DFT results

When Mg1 Sc3 Zn8 (R3m, #160) is calculated with r²SCAN, the energy above the convex hull is 15 meV atom⁻¹, the cohesive energy is 2.47 eV per atom, the DOS at the Fermi level is 0.49 per eV per atom, the γ_bare is 13.9 mJ/(mol K²) and the volumetric mass density is 5.75 g/cm3.

We ran PBEsol+DMFT on Co1 Ga1 Sn1 (F-43m, #216) and found that its Sommerfeld parameter γ is 6.015 mJ/(mol K²).

We ran PBEsol+DMFT on Ir1 Pd1 (Fddd, #70) and found that its Sommerfeld parameter γ is 5.116 mJ/(mol K²).

We ran r²SCAN on Fe1 Rh1 Sn1 Ti1 (F-43m, #216) and found that its energy above the convex hull is 45 meV atom⁻¹, its cohesive energy is 4.99 eV per atom, its DOS at the Fermi level is 0.34 per eV per atom, its γ_bare is 3.20 mJ/(mol K²), its volumetric mass density is 8.98 g/cm3 and its formation enthalpy with spin-orbit coupling is -0.479 eV per atom.

When Nb1 W1 (Fd-3m, #227) is calculated with PBEsol, the lowest zone-center optical phonon frequency (negative if imaginary) is 172.1 cm-1, the average linear thermal expansion coefficient at 300 K is 5.373 10⁻⁶/K, the Grüneisen γ(300 K) is 1.691, the heat capacity at constant pressure (300 K) is 48.14 J/(mol K) and the entropy at 298.15 K is 63.08 J/(mol K).

We ran r2SCAN+U on Ba2 Fe3 O8 Y1 (P4/mmm, #123) and found that its phonon entropy at 50 K is 18 J/(mol K), its phonon entropy at 100 K is 76 J/(mol K), its phonon entropy at 200 K is 204 J/(mol K), its phonon entropy at 298 K is 309 J/(mol K), its phonon entropy at 600 K is 528 J/(mol K) and its phonon entropy at 1000 K is 700 J/(mol K).

We ran r²SCAN on Cu10Sn3 with 2/20 of the Cu sublattice occupied by Pt and 2/6 of the Sn sublattice by Al (remark: it fails the test of stability) and found that its (V_compound − V_elements)/V_elements is -6.18 %, its formation energy is -0.136 eV/atom and its energy above the convex hull of competing phases is 0.054 eV/atom.

We ran PBEsol+DMFT on ordered Ta0.5Nb2.5Te4 (Pm, #6) and found that its Sommerfeld parameter γ is 11.109 mJ/(mol K²).

When Co2 Pd1 (I4/mmm, #139) is calculated with r²SCAN, the energy above the convex hull is 54 meV atom⁻¹, the cohesive energy is 4.48 eV per atom, the DOS at the Fermi level is 0.67 per eV per atom, the γ_bare is 4.77 mJ/(mol K²) and the volumetric mass density is 9.87 g/cm3.

When ordered Mo0.5W2.5Co (P-4m2, #115) is calculated with PBEsol+DMFT, the Sommerfeld parameter γ is 16.116 mJ/(mol K²).

We ran r²SCAN on Ni55Ta20Al10Si15 metallic glass (remark: a learned potential made the glass) and found that its lattice vibrational entropy at 300 K is 3.57 k_B per atom and its ZPE is 38.9 meV atom⁻¹.

We ran PET-OMAD-S (machine-learned potential) on Hf2 Rh1 Zr1 (P4/mmm, #123) and found that its lowest zone-center optical phonon frequency (negative if imaginary) is 84.13 cm-1, its average linear thermal expansion coefficient at 300 K is 11.22 10⁻⁶/K, its Grüneisen γ(300 K) is 1.886, its heat capacity at constant pressure (300 K) is 99.16 J/(mol K) and its entropy at 298.15 K is 168.60 J/(mol K).

We ran r²SCAN on Ti2 Y1 Zr2 (P4/mbm, #127) and found that its energy above the convex hull is 120 meV atom⁻¹, its cohesive energy is 4.85 eV per atom, its DOS at the Fermi level is 1.02 per eV per atom, its γ_bare is 12.05 mJ/(mol K²) and its volumetric mass density is 5.33 g/cm3.

We ran r2SCAN+rVV10 on In2 Se3 (Imm2, #44) and found that its CV at 50 K is 53.5 J/(mol K), its CV at 100 K is 90.0 J/(mol K), its CV at 200 K is 113.5 J/(mol K), its CV at 298 K is 119.5 J/(mol K), its CV at 600 K is 123.5 J/(mol K) and its CV at 1000 K is 124.0 J/(mol K). Measurements on In2 Se3 (α) find a heat capacity of 121.1 J/(mol K) (298.15 K).

We ran r²SCAN on H1 Na1 O4 Se1 (P2_1/c, #14) and found that its phonon entropy at 50 K is 14.7 J/(mol K), its phonon entropy at 100 K is 44.8 J/(mol K), its phonon entropy at 200 K is 98.7 J/(mol K), its phonon entropy at 298 K is 141.4 J/(mol K), its phonon entropy at 600 K is 234.5 J/(mol K) and its phonon entropy at 1000 K is 312.9 J/(mol K).

We ran r2SCAN+rVV10 on rhombohedral graphite (C) and found that its CV at 50 K is 0.5 J/(mol K), its CV at 100 K is 1.7 J/(mol K), its CV at 200 K is 4.9 J/(mol K), its CV at 298 K is 8.4 J/(mol K), its CV at 600 K is 16.4 J/(mol K) and its CV at 1000 K is 21.0 J/(mol K). Experimentally, C (graphite) has a heat capacity of 8.52 J/(mol K) (industrial graphite).